DFT results

According to RPA, on RPBE's structures, a (0001)-oriented surface of RhPt2Cu [R-3m] (sites: 1) has an adsorption energy of H in the RPA of -0.29 eV, an adsorption energy of OOH in the RPA of 4.31 eV and an adsorption energy of H less that of OOH in the RPA of -4.60 eV.